First-principles data

We ran r2SCAN meta-GGA on ScCaAsO (Pmma, orthorhombic) and found that its electric field gradient Vzz at Ca is -4.57 ×10²¹ V/m², its EFG asymmetry (Ca) is 0.76, its unsigned quadrupole coupling constant (QCC) of Ca is 4.51 MHz, its Ca NQR frequency ν_NQR (highest line) is 0.908 MHz, its electric field gradient Vzz at Sc is -9.62 ×10²¹ V/m² and its EFG asymmetry (Sc) is 0.12.
We ran r2SCAN meta-GGA on In7PAs4Sb2 (R3m, rhombohedral) and found that its cell volume per atom is 30.0 Å3/atom.
We ran r2SCAN meta-GGA on a neutral Ho vacancy in HoPd2Ge2 (I4/mmm) (Ho-rich) and found that its unrelaxed formation energy E_f is 4.17 eV and its ΔM_tot (excluding 4f moments) is 0.0 μB.
When Ca2YSnO (P4/mmm) is calculated with r2SCAN meta-GGA (remark: metallic, and in good metals electrons carry most of the heat), the K/μ is 1.42, the longitudinal sound velocity vL is 5.43 km s⁻¹, the transverse wave speed cT is 3.27 km s⁻¹, the Debye sound velocity vD is 3.62 km s⁻¹, the Debye temp. is 385 K and the minimum lattice thermal conductivity κ_min is 0.85 W/m·K.
We ran r²SCAN+rVV10 on Mo2NbAg2Te6 (C2/m, monoclinic) and found that its rigidity modulus is 21 GPa and its Young's modulus is 55 GPa.
When ordered Ta0.75Nb0.25Mo (Im-3m, cubic) is calculated with HSE12+SOC, the cell volume per atom is 16.5 Å3/atom.
We ran r²SCAN+U+rVV10 on SnCr2Cs3Cl9 (C2, monoclinic) and found that its E_form is -1.74 eV atom⁻¹.
We ran r2SCAN meta-GGA on La3Mg2In (P4/mmm) and found that its rigidity modulus is 18.3 GPa, its Young's modulus is 46.9 GPa, its Poisson's ratio ν is 0.28, its ρ is 5.11 g/cm^3, its bulk modulus B is 35.0 GPa and its universal anisotropy index A^U is 3.8.
We ran vdW-DF2 on TlMgYCl6 (P312) and found that its cell volume per atom is 31.1 Å3/atom.
We ran r2SCAN meta-GGA on Pb2Mg4Cs (R-3m, rhombohedral) and found that its electric field gradient Vzz at Cs is -6.12 ×10²¹ V/m², its EFG asymmetry (Cs) is 0.00, its unsigned quadrupole coupling constant (QCC) of Cs is 0.508 MHz, its Cs NQR frequency ν_NQR (highest line) is 0.109 MHz, its electric field gradient Vzz at Pb is 4.15 ×10²¹ V/m² and its EFG asymmetry (Pb) is 0.00.
We ran r²SCAN+SOC on LaBa2S3 (P-3m1, trigonal) and found that its cell volume per atom is 30.0 Å3/atom.
When SrV2O6 (C2/m) is calculated with r2SCAN meta-GGA, the bulk modulus B is 26 GPa.
When C10H18FNO3 (P2_1, monoclinic) is calculated with r²SCAN+rVV10, the electron effective mass along [010] is 1.1 m₀, the effective electron mass at 5° to the [10−1] direction is 1.1 m₀ and the me* along [101] is 1.9 m₀.
We ran DFT (PBEsol) on Sn4Al2Sr3 (C2/m, monoclinic) and found that its elastic Debye temperature θD is 226.0 K.
We ran r2SCAN meta-GGA on Ag5Ge (R32, rhombohedral) (remark: without LO-TO splitting) and found that its ω_max(Γ) is 164 cm-1.
We ran Boltzmann equation in r²SCAN+U, with V's mass set to 24.3 on VMg4O5 (I4/m, tetragonal) (temperature: 300, grain: 50, mass of: V, mass: 24.3) and found that its average frequency-normalised phonon broadening at 300 K from Boltzmann transport in r2SCAN+U with a modified mass for one element is 0.60 %, its coherence fraction κC/κL at 300 K (r2SCAN+U, BTE, one element's mass changed) is 1.97 %, its ratio of four-phonon to total scattering for heat-transporting modes at T = 300 K in an r2SCAN+U BTE calculation with the mass of one atomic species altered is 8.1 % and its mean free path above which phonons carry half of the heat at 300 K (Boltzmann transport equation, r²SCAN+U, altered mass for one element) is 57.1 nm.